DFT results

Task: estimate the DFT-HSE06 result for tetragonal BaMg2Bi2 (space group #139).
Answer: computed band gap 0.56 eV

Q: What does r2SCAN+rVV10 give for rhombohedral K3CrNp3S8 (space group #166)?
A: The magnetisation is 0.41 T and the spin polarisation at Fermi level is 100 %.

Task: estimate the r2SCAN+U and HSE06 result for monoclinic manganous phosphate (Mn3(PO4)2) (space group #14).
Answer: static permittivity 10.2

Q: What does DFT-r2SCAN give for Co2Ir (space group Cmcm)?
A: The density is 13.95 g/cm³, the energy above competing phases is 52 meV/atom, the cohesive energy is 5.47 eV/atom and the states at Fermi level is 0.91 per eV per atom.

Task: estimate the DFT-r2SCAN result for Ag2ZrTi2S6 (space group P-31m).
Answer: field gradient Vzz (Ag) -2.15 ×10²¹ V/m², field gradient's asymmetry (Ag) 0.00, field gradient Vzz (Zr) -1.71 ×10²¹ V/m², field gradient's asymmetry (Zr) 0.00, quadrupole coupling size (Zr) 7.26 MHz and highest NQR line (Zr) 2.18 MHz

Q: What does DFT-r2SCAN give for Nb5ZnB2 (space group I4/mcm)?
A: The resistivity times mean free path along worst axis is 17.8 ×10⁻¹⁶ Ω m².

Task: estimate the DFT-r2SCAN result for orthorhombic RhPt3In (space group #63).
Answer: states at Fermi level with spin-orbit coupling 0.79 per eV per atom

Q: What does DFT-PBEsol give for a silicon-on-oxygen substitution in γ-magnesium orthogermanate (site fraction 1/32) (remark: doubtful)?
A: The computed widest gap near the Fermi level is 1.565 eV.
Measurements on Mg2GeO4 (spinel, Fd-3m) find an optical gap of 5.1 eV (film, spectroscopic ellipsometry).

Task: estimate the DFT-r2SCAN result for tetragonal BaYCo4P4 (space group #123).
Answer: permittivity at 633 nm (ε1) 1.6 and permittivity at 633 nm (ε2) 12

Q: What does r2SCAN + spin-orbit coupling give for orthorhombic In12Ga4Ir2O15 (space group #34)?
A: The valence spin splitting is 6 meV, the valence spin splitting coefficient α is 0.09 eV Å, the conduction spin splitting is 0.00 meV and the conduction spin splitting coefficient α is 0.07 eV Å.

Q: What does DFT-r2SCAN give for orthorhombic Gd3In5 (space group #63)?
A: The elastic constant (C11) is 105 GPa, the elastic constant (C12) is 44.5 GPa, the elastic constant (C13) is 38.2 GPa, the elastic constant (C22) is 99.4 GPa, the elastic constant (C23) is 38.6 GPa and the elastic constant (C33) is 101 GPa.

Q: What does r2SCAN+rVV10 with HSE06 band edges give for the BN/PtSeTe vdW heterojunction (remark: this method failed a lab check: barrier for holes)?
A: The hole barrier from the lower sheet into the upper is 1.98 eV.

Task: estimate the DFT-r2SCAN result for tetragonal SrIrZnSn2 (space group #129).
Answer: states at the Fermi level per eV per atom of its element (Sr 4d) 0.35, states at the Fermi level per eV per atom of its element (Ir 5d) 0.56, states at the Fermi level per eV per atom of its element (Zn 3d) 0.008, states at the Fermi level per eV per atom of its element (Sn 5s) 0.038 and states at the Fermi level per eV per atom of its element (Sn 5p) 0.41

Q: What does DFT-r2SCAN give for wolframite indium tantalate (space group #13) (absolute temperature 300 K)?
A: The frequency below which heat is carried (50%) is 68 cm-1 and the frequency below which heat is carried (90%) is 204 cm-1.

Task: estimate the DFT-HSE06 result for the (11-20) surface plane of rhombohedral Mg3Y4Bi (space group #166) (slab thickness = 10.6 Å).
Answer: density of states within about 0.2 eV of the Fermi level 0.680 states/eV per atom

Q: What does DFT-HSE06 give for trigonal MnZrBr6 (space group #163)?
A: The computed least direct gap is 3.42 eV.